Simulation summary

When TaNiTe5 (Cmcm) is calculated with r²SCAN+rVV10 (remark: without LO-TO splitting), the highest Γ-point phonon frequency is 231 1/cm. We ran DFT (PBEsol) on FeLiF6 (R-3, rhombohedral) (using the LiOsF6 cell parameters) (remark: without LO-TO splitting) and found that its highest Γ-point phonon frequency is 662 1/cm. When Co5Pt6Ni (Immm) is calculated with DFT (PBEsol) (remark: without LO-TO splitting), the highest Γ-point phonon frequency is 253 1/cm. When AlGa4TlSb6 (P3m1, trigonal) is calculated with DFT (PBEsol) (remark: without LO-TO splitting), the highest Γ-point phonon frequency is 315 1/cm.